* θ-alumina [C2/m]: r2SCAN+rVV10 cell volume (Z = 4) 186.2 Å³
* LaIr2Zn2B [P4/mmm]: mBEEF cell volume V 96.93 Å³, number of formula units Z 1
* PbCd4Te5 [C2/m]: DFT-PBEsol cell volume (20 atoms) 561.7 Å³
* YZrAs2 [C2/m]: DFT (r2SCAN) unit-cell volume (Z = 2) 177.9 Å³
* Ba4Pd3Si5 [Pmm2]: DFT (r2SCAN) volume of the conventional unit cell (Z = 1) 307.0 Å³, volume per atom 25.58 Å³
* NbMoN [Pmn21]: HISS unit cell volume (6 atoms) 74.47 Å³
* antimony trisulfide [R-3m]: rev-vdW-DF2 cell volume (hexagonal axes) 366.3 Å³, number of atoms in the cell 15
* In2Ga4O9 [P-3c1]: DFT (r2SCAN) unit-cell volume (Z = 2) 320.1 Å³
* kesterite-type copper zinc germanium sulfide: DFT-PBEsol unit cell volume 290.8 Å³, number of atoms in the cell 16
* Ba4Hf3SnO12 [P4/mmm]: SevenNet-l3i5 (machine-learned potential) unit-cell volume (20 atoms) 296.2 Å³
* CaPbTe2 [P4/mmm]: DFT-PBE unit cell volume 136.8 Å³, number of formula units Z 1
* α-aluminum fluoride: DFT-PBEsol unit cell volume (hexagonal axes, Z = 6) 265.0 Å³
* mercuric fluoride [P42/mnm]: PBE+D3(BJ) unit-cell volume (6 atoms) 105.0 Å³
* CaPtBi [F-43m]: DFT (r2SCAN) unit cell volume 308.0 Å³, number of formula units Z 4
* CaMgNb2O6 [P42/nmc]: DFT (r2SCAN) unit cell volume 463.6 Å³, number of formula units Z 4
* Au2Ta2P3Cl3 [Amm2]: MACE-MPA-0 (machine-learned potential) unit cell volume 392.6 Å³, number of atoms in the cell 20
* CaMnCr4Se8 [F-43m]: HISS cell volume 1289 Å³, number of atoms in the cell 56
* BaCuSiGe2 [I4mm]: DFT (r2SCAN) conventional cell volume 204.2 Å³, number of atoms in the cell 10
* Nb2TaIrO8 [Imm2]: PET-OMat-S (machine-learned potential) cell volume (24 atoms) 287.1 Å³, volume per atom 11.96 Å³
* L12 CrPt3: HSE06+D3 conventional cell volume (Z = 1) 57.16 Å³, volume per atom 14.29 Å³
* Al6P2As3Sb [Cm]: GFN1-xTB (tight binding) unit cell volume 527.3 Å³, number of formula units Z 2, volume per atom 21.97 Å³
* KYIn2I6 [R3]: DFT-PBEsol volume of the unit cell (hexagonal axes) 1320 Å³, number of atoms in the cell 30
* ordered MgS0.25Se0.25Te0.5 [R3m]: PET-OMat-S (machine-learned potential) unit-cell volume (hexagonal axes, 24 atoms) 708.2 Å³
* HfZrO [P21/c]: DFT (r2SCAN) cell volume V (Z = 4) 186.2 Å³, volume per atom 15.52 Å³